DFT results

crystal & space group & system & theory & remark & result \\
\hline
monoclinic La₂SiO₅ & - & La self-interstitial, at the chemical potential limit most favorable to the defect & r2SCAN with HSE06 band edges & - & defect formation energy of the +3 charge state for EF at the valence band edge -7.75 eV; defect formation energy of the +2 charge state for EF at the valence band edge -3.38 eV; defect formation energy of the +1 charge state for EF at the valence band edge 1.23 eV; defect formation energy of the 0 charge state for EF at the valence band edge 6.37 eV; defect formation energy of the -1 charge state for EF at the valence band edge 11.93 eV; defect formation energy of the -2 charge state for EF at the valence band edge 17.18 eV \\
SrSnO3 & Cmcm & F on O's site, site 4c at 0 0.93 0.25, in the growth that favours it most & r2SCAN with HSE06 band edges & further charges may be stable & defect formation energy of the +1 charge state for EF at the valence band edge -2.26 eV; defect formation energy of the -1 charge state for EF at the valence band edge 6.49 eV \\
Nb₂Pd₃Se₈ & Pbam & interstitial H, at the chemical potential limit most favorable to the defect & r2SCAN with HSE06 band edges & - & defect formation energy of the +1 charge state for EF at the valence band edge 0.63 eV; defect formation energy of the 0 charge state for EF at the valence band edge 1.51 eV; defect formation energy of the -1 charge state for EF at the valence band edge 2.63 eV \\
SrNb₂O₄ & Pbcm & C dopant on an O site, Wyck. 8e, frac. coords 0.01 0.14 0.5, defect's lowest-energy growth limit & r2SCAN with HSE06 band edges & - & defect formation energy of the -2 charge state for EF at the valence band edge 4.33 eV \\